YAsP4 in P21/m by DFT-r2SCAN => unit cell volume 253.4 Å³, number of formula units Z 2, volume per atom 21.12 Å³
LaPt4In6 in I-42m by DFT-r2SCAN => unit cell volume (22 atoms) 494.3 Å³
TaNb2MoC4 in Pmm2 by PET-OMat-S (machine-learned potential) => unit cell volume 89.27 Å³, number of atoms in the cell 8
Au2CuPd2 in C2/m by DFT-r2SCAN => unit cell volume 153.2 Å³, number of formula units Z 2
TaY2AsO8 in Cm by DFT-PBE => unit cell volume 298.6 Å³, number of formula units Z 2
Ta2Ti2CN in P-3m1 by vdW-DF3-opt1 => unit cell volume (Z = 1) 77.63 Å³
VAgS2O8 in C2/m by PBE+U => unit cell volume 339.8 Å³, number of formula units Z 2
RuNbN in P4/nmm by DFT-HSE06 => unit cell volume (6 atoms) 70.50 Å³, volume per atom 11.75 Å³